Calculated properties

Ba3Se2S (space group P-3m1) was studied in r2SCAN+rVV10 and r2SCAN, where its electron Fröhlich coupling constant equals 2.09, its electron-polaron binding energy Eb equals 54 meV, its effective mass of the electron polaron equals 0.66 m_e, its dimensionless Fröhlich hole–phonon coupling constant equals 2.77, its E_bind of the hole polaron equals 72 meV and its polaron-renormalized hole effective mass equals 1.5 m_e. ordered Sr0.5Ca0.5Se (space group #166) was studied in r2SCAN+rVV10 and r2SCAN, where its electron Fröhlich coupling constant equals 1.53, its electron-polaron binding energy Eb equals 46 meV, its effective mass of the electron polaron equals 0.54 m_e, its dimensionless Fröhlich hole–phonon coupling constant equals 1.86, its E_bind of the hole polaron equals 56 meV and its polaron-renormalized hole effective mass equals 0.97 m_e.